| compound | space group | case | theory | result |
|---|---|---|---|---|
| rhombohedral SrLa₂Ir₉ | R-3m, #166 | - | r2SCAN | principal EFG component Vzz at the Sr site 8.08 ×10²¹ V/m²; ηQ(Sr) 0.00; modulus of the strontium nuclear quadrupole coupling e²Qq/h 59.6 MHz; position of the highest-frequency peak in the strontium NQR spectrum 9.93 MHz; ηQ(La) 0.00 |
| (301)-oriented orthorhombic AgMgGaTe₃ surface | C222₁, #20 | - | r2SCAN+rVV10 | surface formation energy 0.47 J/m^2 |
| monoclinic Cu₁₀Te₄S₁₃ | Cm, #8 | Cu interstitial (Cuᵢ), growth conditions most conducive to defect formation | r2SCAN with HSE06 band edges | formation energy for EF in the middle of the band gap 0.83 eV |
| tetragonal Mg₂₃Zn₈FeTe₃₂ | P-42m, #111 | - | r2SCAN+rVV10 | rigidity modulus 15 GPa; Young's modulus of elasticity 40 GPa |
| cubic NaNpF₆ | Fm-3m, #225 | - | r2SCAN | theoretical lowest direct bandgap 1.30 eV; theoretical band gap including spin-orbit coupling 1.13 eV |
| triclinic Mn₇(HPO₄)₄(PO₄)₂ | P-1, #2 | - | r2SCAN+U shifted to the HSE06 gap | RI at 589 nm (vibration direction 29° from a) 1.67; principal refractive index at 589 nm (axis inclined 43° to c) 1.68; RI at 589 nm (vibration direction 39° from b) 1.70 |
| SrIn | Cmcm | - | HSE12s | density of states within about 0.2 eV of the Fermi energy 0.477 states/eV per atom; mean carrier speed at the Fermi energy 5.495 10⁵ m/s; Hill shear modulus 18.23 GPa; Young's modulus E in the Hill approximation 44.56 GPa; energy difference ΔE with respect to the R-3m phase -103.7 meV per atom; ν (Hill average) 0.222 |
| Zr6NiZn2 | P-62m | - | r2SCAN | magnetic moment per atom 0.14 μ_B/atom |
| K4SnO4 | P-1 | interstitial K, in the growth that favours it most | r2SCAN with HSE06 band edges | formation energy for EF in the middle of the band gap -0.47 eV |
| rhombohedral Sc₂AlMoO₆ | R3, #146 | T/K = 300 | r2SCAN+U | phonon thermal conductivity 13 W/m·K; isotopically pure κph 13 W/m·K; lattice thermal conductivity at a crystallite size of 100 nm 7.5 W/m·K; lattice thermal diffusivity 4.6 mm²/s; CV 2.82 MJ/(m³ K); anharmonic phonon linewidth as a percentage of phonon frequency (weighted by heat capacity) 1.2 |
| tetragonal YBi₂O₄I | P4/mmm, #123 | - | r2SCAN | √⟨u²⟩ per Cartesian component for Y at 298 K 0.078 Å; √⟨u²⟩ per Cartesian component for Bi at 298 K 0.076 Å; √⟨u²⟩ per Cartesian component for O at 298 K 0.086 Å; √⟨u²⟩ per Cartesian component for I at 298 K 0.115 Å |
| trigonal LaCu₂CmO₄ | P-3m1, #164 | - | r2SCAN | cell volume per atom 17.5 Å3/atom |